First-principles data

BiGaGeS4 (I-4m2) by PBE → volume of the conventional unit cell (Z = 2) 314.1 Å³
TmCuMo2O8 (P2/c) by HSE06 → volume of the conventional unit cell (Z = 2) 289.2 Å³
N3Ti2Zr (P-3m1) by PBEsol → volume of the conventional unit cell (Z = 1) 60.75 Å³, volume per atom 10.13 Å³
B2 TiAl (Pm-3m) by PBEsol → volume of the conventional unit cell (2 atoms) 31.44 Å³
InNTi3 (Pm-3m) by PBEsol → volume of the conventional unit cell 71.42 Å³, number of formula units Z 1, volume per atom 14.28 Å³
Cd2HgMg2SeTe4 (Cm) by PBEsol → volume of the conventional unit cell (20 atoms) 651.5 Å³
BaBi3O6 (R-3) by r2SCAN+rVV10 → volume of the conventional unit cell (hexagonal axes) 1002 Å³, number of formula units Z 6
TiS2 (P42/mnm) by LDA → volume of the conventional unit cell (Z = 2) 110.1 Å³